Computed values

Zr₅Al₂C₃ (space group R3̄m, #166) by DFT-PBEsol → conventional cell volume (hexagonal axes, Z = 3) 486.0 Å³
Mg5In4Ga (space group P4/mmm) by DFT-r2SCAN → unit cell volume 218.7 Å³, number of formula units Z 1
ThPt3Ge (space group P4mm) by DFT-r2SCAN → volume of the unit cell (5 atoms) 95.65 Å³, volume per atom 19.13 Å³
Rb3AgPu2S6 (space group C2/m) by r²SCAN+rVV10 → volume of the conventional unit cell 643.7 Å³, number of formula units Z 2, volume per atom 26.82 Å³
BeZnSTe (space group Cm) by DFT-PBEsol → cell volume V (Z = 4) 325.1 Å³
Ti2FeCu (space group Fm-3m) by DFT-PBE → volume of the unit cell (16 atoms) 219.2 Å³
FeClF (space group P4₂/mmc, #131) by r²SCAN+U → conventional cell volume 102.4 Å³, number of formula units Z 2
NaLiW₂N₂F₈ (space group P1, #1) by DFT-PBE → unit-cell volume 212.7 Å³, number of atoms in the cell 14
BaSr₂MgAg₂ (space group I4mm, #107) by DFT-PBEsol → unit cell volume 761.5 Å³, number of atoms in the cell 24, volume per atom 31.73 Å³
Cs₄Cu₄S₅ (space group Cmmm, #65) by DFT-r2SCAN → unit cell volume 699.9 Å³, number of atoms in the cell 26, volume per atom 26.92 Å³
SrNi₂Ge₂ (space group Fmmm, #69) by MACE-MPA-0 (machine-learned potential) → cell volume (20 atoms) 362.5 Å³
Cd₂MgS₂Te (space group Imm2, #44) by mBEEF → unit cell volume 333.9 Å³, number of formula units Z 2
Y₂STeH₂ (space group P3̄m1, #164) by DFT (LDA) → cell volume (Z = 1) 97.42 Å³
Y₅ScP₆ (space group C2/m, #12) by DFT-r2SCAN → volume of the unit cell (Z = 2) 534.5 Å³
FeGa₂F₉ (space group P3̄c1, #165) by HSEsol → unit cell volume 290.6 Å³, number of formula units Z 2
FeMn7C2 (space group P4/mmm) by DFT (LDA) (remark: doubtful) → unit cell volume 98.09 Å³, number of formula units Z 1